Within DFT-PBEsol, Ca₃GdNP₂ [Immm] is found to have a unit cell volume of 307.3 Å³ and a number of atoms in the cell of 14.
Within DFT-r2SCAN, PbMnO3 [C2/c] is found to have a volume of the unit cell of 703.2 Å³ and a number of atoms in the cell of 60.
Within DFT-PBEsol, cubic CsPbBr₃ [Pm3̄m] is found to have a unit cell volume (Z = 1) of 203.2 Å³.
NbReS₄ [P6̄m2] was studied in DFT (LDA), where its unit-cell volume equals 103.9 Å³ and its number of formula units Z equals 1.
Within DFT-PBE, Cs₂Ga₂TeS₃ [P1] is found to have a unit-cell volume of 287.6 Å³, a number of formula units Z of 1 and a volume per atom of 35.95 Å³.
Within r2SCAN+D3(BJ)-ATM, LuCdPO [R3̄m] is found to have a cell volume V (hexagonal axes) of 419.4 Å³ and a number of atoms in the cell of 24.
Cs₃Na₃As₂ [R3̄m] was studied in DFT-PBEsol, where its cell volume V (hexagonal axes) equals 938.1 Å³ and its number of formula units Z equals 3.
ZnIn₁₆Al₁₄SiP₃₂ [P1] was studied in r2SCAN+rVV10, where its volume of the conventional unit cell equals 1447 Å³ and its number of formula units Z equals 1.
Mg₂NBr [R3m] was studied in DFT-r2SCAN, where its unit cell volume (hexagonal axes) equals 186.8 Å³ and its number of formula units Z equals 3.
Within MS0, CsLaSe2 [P-3m1] is found to have a unit cell volume (4 atoms) of 148.1 Å³ and a volume per atom of 37.03 Å³.
Within DFT-PBEsol, Ca₃CdO₄ [Pmmm] is found to have a cell volume V (8 atoms) of 107.1 Å³.
Within WC, Rh₃Ga [Fm3̄m] (remark: doubtful) is found to have a unit-cell volume of 224.4 Å³, a number of formula units Z of 4 and a volume per atom of 14.02 Å³.
Within DFT-PBE, Sb [Pm3̄m] is found to have a cell volume of 30.57 Å³ and a number of atoms in the cell of 1.
Within DFT-r2SCAN, InGa₅P₆ [P3m1] is found to have a cell volume (12 atoms) of 253.6 Å³.
Mg₅S₃SeTe [Imm2] was studied in DFT (LDA), where its unit-cell volume equals 489.4 Å³ and its number of formula units Z equals 2.
Within r2SCAN+rVV10, RbMnFeS₃ [C2/m] is found to have a unit-cell volume (Z = 4) of 573.6 Å³ and a volume per atom of 23.90 Å³.